Computed values

Calculations on a neutral vacancy on the selenium sublattice (site 4 of 8) in monoclinic HfTaTi₂Se₈ (Cm) (36-atom cell, from the pure elements) with rVV10 yield a defect formation enthalpy ΔHf of 2.22 eV.
With GGA-PBEsol, we obtain for a neutral barium-on-calcium antisite defect in tetragonal Ba₃Ca (P4/mmm) (32-atom cell, Ca-rich) a defect formation enthalpy ΔHf of -0.09 eV.